First-principles data

KPbVO5 (space group C2/c) | r2SCAN meta-GGA | energy separation between the two highest valence bands: 0.03 eV